Calculated properties

SrLa5Au6 [Cmmm]; r²SCAN; formation energy relative to the convex hull: 54 meV per atom; cohesive energy: 4.33 eV per atom; N(E_F): 0.75 per eV per atom; Sommerfeld constant without mass enhancement: 21.2 mJ/(mol K²); ρ_calc: 10.08 g/cm³; formation energy per atom including spin-orbit coupling: -0.848 eV per atom
TaNiIrGa [I-4m2]; r²SCAN; formation energy relative to the convex hull: 34 meV per atom; cohesive energy: 6.15 eV per atom; N(E_F): 0.10 per eV per atom; Sommerfeld constant without mass enhancement: 1.00 mJ/(mol K²); ρ_calc: 14.65 g/cm³; formation energy per atom including spin-orbit coupling: -0.506 eV per atom
BiPa2S6 [P-3]; r²SCAN+rVV10, harmonic, at constant volume; isochoric heat capacity at 298 K from r2SCAN harmonic lattice dynamics: 208.8 J/(mol K)
Ga4P2AsSb [P-4m2]; GGA-PBEsol; minimum optical phonon frequency ω_min at the Γ point (imaginary modes negative): 55.79 cm-1; directionally averaged linear coefficient of thermal expansion (CTE) at 300 K: 5.976 10⁻⁶/K; thermodynamic Grüneisen parameter γ_th at 300 K: 0.753; molar heat capacity at constant pressure and 300 K: 183.12 J/(mol K); entropy (298.15 K): 249.92 J/(mol K)
CuGa3As2Se2 [P-4m2]; r²SCAN; directionally averaged linear coefficient of thermal expansion (CTE) at 300 K: 7.943 10⁻⁶/K; thermodynamic Grüneisen parameter γ_th at 300 K: 0.967; molar heat capacity at constant pressure and 300 K: 188.56 J/(mol K); entropy (298.15 K): 273.12 J/(mol K)
Co2Pt2NiAl [C2/m]; PBEsol+DMFT; electronic specific-heat coefficient γ: 120.12 mJ/(mol K²)
Zr4PdAu [Cmmm]; r²SCAN; formation energy relative to the convex hull: 10 meV per atom; cohesive energy: 5.51 eV per atom; N(E_F): 0.53 per eV per atom; Sommerfeld constant without mass enhancement: 7.44 mJ/(mol K²); ρ_calc: 8.97 g/cm³; formation energy per atom including spin-orbit coupling: -0.477 eV per atom
Ca6Mg2C [Fm-3m]; GGA-PBEsol; minimum optical phonon frequency ω_min at the Γ point (imaginary modes negative): 45.75 cm-1; directionally averaged linear coefficient of thermal expansion (CTE) at 300 K: 16.70 10⁻⁶/K; thermodynamic Grüneisen parameter γ_th at 300 K: 0.991; molar heat capacity at constant pressure and 300 K: 219.69 J/(mol K); entropy (298.15 K): 319.86 J/(mol K)